At the DFT-HSE06 level, Mg2Hg3Te5 (I-4m2, No. 119) shows a unit cell volume of 693.8 Å³ and a number of formula units Z of 2.
At the DFT-PBEsol level, In2Hf2O7 (C2/m, No. 12) shows a cell volume V (22 atoms) of 328.9 Å³.
According to DFT-PBEsol, Ta2V2CN3 (C2/m, No. 12) has a cell volume V of 153.6 Å³, a number of formula units Z of 2 and a volume per atom of 9.597 Å³.
According to DFT-r2SCAN, TlSrHfSbO6 (F-43m, No. 216) has a volume of the conventional unit cell (40 atoms) of 539.2 Å³.
According to DFT-PBEsol, Bi3O4Cl (P4/mmm) has a unit cell volume (Z = 1) of 137.1 Å³.
At the r²SCAN+rVV10 level, C9H7AgN2 (P21, No. 4) shows a unit-cell volume (Z = 4) of 785.8 Å³.
According to DFT-r2SCAN, HfPt5Zn4 (P4/mmm, No. 123) has a unit cell volume (Z = 1) of 149.2 Å³.
At the r²SCAN+rVV10 level, wolframite InTaO4 (P2/c, No. 13) shows a unit-cell volume of 143.9 Å³ and a number of formula units Z of 2.
According to DFT-PBE, WTi2VO8 (Pmmm, No. 47) has a cell volume of 129.7 Å³ and a number of atoms in the cell of 12.
According to DFT-r2SCAN, Fe14CoGa (Cmmm, No. 65) has a cell volume V of 377.0 Å³, a number of formula units Z of 2 and a volume per atom of 11.78 Å³.
According to SevenNet-l3i5 (machine-learned potential), Cs4RbF5 (C2/m, No. 12) has a unit-cell volume (20 atoms) of 554.5 Å³ and a volume per atom of 27.72 Å³.
According to DFT-PBEsol, Ir2Ni2GeSi3 (Pm) has a cell volume (8 atoms) of 106.5 Å³.
According to DFT-r2SCAN, AlHF2 (Cc, No. 9) has a volume of the conventional unit cell of 162.6 Å³ and a number of formula units Z of 4.
At the DFT (LDA) level, PdPtSi (F-43m, No. 216) shows a unit cell volume of 177.8 Å³ and a number of atoms in the cell of 12.
At the SevenNet-0 (machine-learned potential) level, Lu4CTe3 (Cmmm, No. 65) shows a unit cell volume of 389.7 Å³ and a number of atoms in the cell of 16.
According to PBEsol+SOC, CdPo (F-43m, No. 216) has a unit cell volume of 304.2 Å³, a number of formula units Z of 4 and a volume per atom of 38.02 Å³.
At the DFT-r2SCAN level, TlBa2SbO6 (I4/m, No. 87) shows a cell volume of 298.6 Å³, a number of formula units Z of 2 and a volume per atom of 14.93 Å³.
At the DFT-PBEsol level, WNb2 (P-1, No. 2) shows a unit cell volume of 100.5 Å³, a number of formula units Z of 2 and a volume per atom of 16.75 Å³.
At the rVV10 level, Ge2CdO2I2 (C2/m, No. 12) shows a cell volume V of 334.0 Å³ and a number of atoms in the cell of 14.
At the r²SCAN+D3 level, hP12-WB2 (P63/mmc, No. 194) shows a unit cell volume of 108.5 Å³ and a number of atoms in the cell of 12.
According to DFT-PBEsol, Sr2Au3Ge (R-3m) has a unit-cell volume (hexagonal axes) of 394.8 Å³ and a number of atoms in the cell of 18.
At the DFT-PBE level, ScGaO3 (Pnma) shows a cell volume of 207.1 Å³ and a number of atoms in the cell of 20.
According to SevenNet-l3i5 (machine-learned potential), Zn2PCl (P-6m2) has a cell volume V (4 atoms) of 85.46 Å³.
According to DFT-PBE, K3LuCl6 (P21/c, No. 14) has a unit cell volume of 636.4 Å³ and a number of atoms in the cell of 20.
According to PET-OMat-S (machine-learned potential), Pd2B (I4/mcm) has a volume of the unit cell (12 atoms) of 143.7 Å³.
At the SevenNet-0 (machine-learned potential) level, MnRhPtNi (Pmmm, No. 47) shows a conventional cell volume (4 atoms) of 53.37 Å³.
According to DFT-r2SCAN, BaSm2PtO5 (P4/mbm, No. 127) has a cell volume V (18 atoms) of 264.2 Å³ and a volume per atom of 14.68 Å³.
At the PBE+D4 level, CdI2-type MgI2 (P-3m1, No. 164) shows a unit cell volume of 101.0 Å³ and a number of atoms in the cell of 3.
According to Stillinger-Weber (force field), Zn10SSe8Te (Cm, No. 8) has a unit cell volume (40 atoms) of 923.9 Å³.
According to DFT-r2SCAN, ZrTiCo2Ir2Zn2 (P-4m2, No. 115) has a volume of the unit cell (8 atoms) of 113.1 Å³.
According to r²SCAN+rVV10, BeCrO3H (P-3m1, No. 164) has a unit cell volume of 93.48 Å³, a number of atoms in the cell of 12 and a volume per atom of 7.790 Å³.
At the DFT-r2SCAN level, Ru2GaGe (P4/mmm) shows a unit cell volume of 54.04 Å³, a number of atoms in the cell of 4 and a volume per atom of 13.51 Å³.